Calculated properties

tetragonal La₂GeMoO₈ (space group I-4) by r²SCAN (remark: signs depend on the cell's orientation) -> ions' part of the Pockels coefficient (r41) -2.80 pm/V, ions' part of the Pockels coefficient (r63) -2.20 pm/V, ions' part of the Pockels coefficient (r51) -0.53 pm/V, ions' part of the Pockels coefficient (r13) -0.30 pm/V
cubic MgCd₃O₄ (space group P-43m) by r²SCAN (remark: signs depend on the cell's orientation) -> ions' part of the Pockels coefficient (r41) -0.72 pm/V
P2TeS6 (space group R3) by r2SCAN and r2SCAN+rVV10 (remark: signs depend on the cell's orientation) -> ions' part of the Pockels coefficient (r33) -0.49 pm/V, ions' part of the Pockels coefficient (r22) 1.60 pm/V, ions' part of the Pockels coefficient (r41) 3.33 pm/V, ions' part of the Pockels coefficient (r51) -0.07 pm/V, ions' part of the Pockels coefficient (r11) 0.01 pm/V, ions' part of the Pockels coefficient (r13) -0.03 pm/V
orthorhombic Ag₃AsS₄ (space group Pmn2₁) by r²SCAN (remark: signs depend on the cell's orientation) -> ions' part of the Pockels coefficient (r33) 2.28 pm/V, ions' part of the Pockels coefficient (r23) -0.81 pm/V, ions' part of the Pockels coefficient (r42) -0.71 pm/V, ions' part of the Pockels coefficient (r13) -2.32 pm/V, ions' part of the Pockels coefficient (r51) -1.16 pm/V
monoclinic SrSn₃Se₄ (space group Pm) by r2SCAN and r2SCAN+rVV10 (remark: signs depend on the cell's orientation) -> ions' part of the Pockels coefficient (r33) 11.0 pm/V, ions' part of the Pockels coefficient (r11) -4.04 pm/V, ions' part of the Pockels coefficient (r62) -3.10 pm/V, ions' part of the Pockels coefficient (r53) -2.58 pm/V, ions' part of the Pockels coefficient (r31) -2.11 pm/V, ions' part of the Pockels coefficient (r21) -1.63 pm/V